First-principles data

Crystal & Space group & System & Functional & Remark & Result \\
\hline
ullmannite-type PdSbS & P2$_1$3 & - & r²SCAN & - & Pd-projected mean phonon frequency 135 cm⁻¹; Sb-projected mean phonon frequency 133 cm⁻¹; S-projected mean phonon frequency 227 cm⁻¹ \\
CsAgO & I4/mmm & interstitial O (O$_\text{i}$) & r2SCAN+rVV10 with HSE06 band edges & further charges may be stable & acceptor level (-1/0) above E$_v$ 1.10 eV; acceptor level (-1/0) below E$_c$ 1.64 eV; double acceptor level (-2/-1) above E$_v$ 2.40 eV; double acceptor level (-2/-1) below E$_c$ 0.35 eV \\
RbH$_4$Cl & Pmmn & - & HSE06 & - & calculated band gap 6.5 eV \\
Al$_5$Sb$_3$Te$_3$ & I2$_1$2$_1$2$_1$ & - & r2SCAN+rVV10 & - & rigidity modulus 25 GPa; Young's modulus 62 GPa \\